When TiS3 (space group P21/m) is calculated with r²SCAN+rVV10, the linear strain along a (%) per 1% increase in volume is 0.27, the per cent change in b-axis length for a unit-cell volume change of 1 per cent is 0.13 and the percent expansion of the c axis for 1% volume expansion is 0.60. When PdNi₂O₄ (space group Cmmm, no. 65) is calculated with r²SCAN+U, the linear strain along a (%) per 1% increase in volume is 0.48, the per cent change in b-axis length for a unit-cell volume change of 1 per cent is 0.32 and the percent expansion of the c axis for 1% volume expansion is 0.20. When Hf₆O (space group R3̄, no. 148) is calculated with r2SCAN, the linear strain along a (%) per 1% increase in volume is 0.34 and the percent expansion of the c axis for 1% volume expansion is 0.32. We ran r2SCAN on manganese carbodiimide (space group R3̄m, no. 166) and found that its linear strain along a (%) per 1% increase in volume is 0.47 and its percent expansion of the c axis for 1% volume expansion is 0.07. When molybdenum phosphide (space group P6̄m2, no. 187) is calculated with r2SCAN, the linear strain along a (%) per 1% increase in volume is 0.40 and the percent expansion of the c axis for 1% volume expansion is 0.20. We ran r2SCAN on MgRuSn4 (space group I4/mcm) and found that its linear strain along a (%) per 1% increase in volume is 0.34 and its percent expansion of the c axis for 1% volume expansion is 0.33. When VZrSi (space group P4/nmm, no. 129) is calculated with r2SCAN, the linear strain along a (%) per 1% increase in volume is 0.35 and the percent expansion of the c axis for 1% volume expansion is 0.31. We ran r2SCAN on Al₅Ba₃ (space group P6₃/mmc, no. 194) and found that its linear strain along a (%) per 1% increase in volume is 0.37 and its percent expansion of the c axis for 1% volume expansion is 0.25.